CdI2-type TiCl<sub>2</sub> [P-3m1] was studied in r2SCANh, where its conventional cell volume equals 71.31 Å³ and its number of formula units Z equals 1.

ordered AlAs<sub>0.5</sub>Sb<sub>0.5</sub> [P-4m2] was studied in r²SCAN, where its conventional cell volume (4 atoms) equals 104.3 Å³ and its volume per atom equals 26.08 Å³.

Within r²SCAN, Mo<sub>2</sub>P [Pnma] is found to have a conventional cell volume (12 atoms) of 178.0 Å³.

ZnGeN<sub>2</sub> [P6<sub>3</sub>/mmc] was studied in r²SCAN, where its conventional cell volume equals 107.3 Å³ and its number of atoms in the cell equals 8.

CrTe<sub>2</sub> [Pa-3] was studied in r²SCAN, where its conventional cell volume (Z = 4) equals 303.6 Å³.

Within r2SCAN+rVV10, Ta<sub>2</sub>AuCuSe<sub>5</sub> [P2<sub>1</sub>/m] is found to have a conventional cell volume (72 atoms) of 1539 Å³ and a volume per atom of 21.38 Å³.

RuNb<sub>4</sub>Ti<sub>4</sub> [Fmmm] was studied in r²SCAN, where its conventional cell volume (Z = 4) equals 608.4 Å³ and its volume per atom equals 16.90 Å³.

CdHg4SSeTe3 [Cm] was studied in r²SCAN, where its conventional cell volume equals 640.3 Å³, its number of formula units Z equals 2 and its volume per atom equals 32.02 Å³.

Within PET-OMat-S (machine-learned potential), Ga<sub>2</sub>TaSc [Pmn2<sub>1</sub>] is found to have a conventional cell volume (8 atoms) of 144.8 Å³.

Within PET-OMAD-S (machine-learned potential), YNaAsBr [R3m] is found to have a conventional cell volume (hexagonal axes) of 317.5 Å³, a number of formula units Z of 3 and a volume per atom of 26.46 Å³.

Within LDA, TiAl<sub>2</sub>MgO<sub>6</sub> [R3] is found to have a conventional cell volume (hexagonal axes, 30 atoms) of 271.6 Å³.

AuScTe3 [P21/m] was studied in r2SCAN+rVV10, where its conventional cell volume equals 290.2 Å³ and its number of atoms in the cell equals 10.

Li2ZnCl4 [P-42m] was studied in r2SCAN+D3(BJ), where its conventional cell volume (Z = 1) equals 153.6 Å³.

PbMgAg<sub>2</sub>Pt<sub>2</sub> [Imm2] was studied in MACE-MPA-0 (machine-learned potential), where its conventional cell volume (Z = 2) equals 234.9 Å³.

Within GGA-PBEsol, rock-salt SrTe [Fm-3m] is found to have a conventional cell volume of 289.5 Å³, a number of atoms in the cell of 8 and a volume per atom of 36.18 Å³.

Within r²SCAN, PdCu<sub>7</sub>Sb<sub>8</sub>F<sub>48</sub> [C2/m] is found to have a conventional cell volume of 4081 Å³, a number of formula units Z of 4 and a volume per atom of 15.94 Å³.

CaSi2B2O8 [Pnma] was studied in GGA-PBE, where its conventional cell volume (52 atoms) equals 563.2 Å³.

Within PET-OMat-S (machine-learned potential), Ga2AlN3 [Imm2] is found to have a conventional cell volume (Z = 2) of 136.5 Å³.

Within HSE, NiAuO<sub>2</sub> [R-3m] is found to have a conventional cell volume (hexagonal axes, Z = 3) of 138.5 Å³.

Within LDA, ZrSc<sub>2</sub>Mg [P4/mmm] is found to have a conventional cell volume (Z = 1) of 87.79 Å³.

AlTlAs<sub>2</sub> [P4/mmm] was studied in r²SCAN, where its conventional cell volume equals 89.90 Å³ and its number of atoms in the cell equals 4.

Within PET-OMat-S+D3(BJ) (machine-learned potential), MgTe [F-43m] is found to have a conventional cell volume of 264.7 Å³ and a number of formula units Z of 4.

L12 SiNi<sub>3</sub> was studied in SevenNet-l3i5 (machine-learned potential), where its conventional cell volume (Z = 1) equals 42.75 Å³.

MgGeN<sub>2</sub> [I-42d] was studied in PET-OMAD-S+D3(BJ) (machine-learned potential), where its conventional cell volume equals 184.7 Å³ and its number of atoms in the cell equals 16.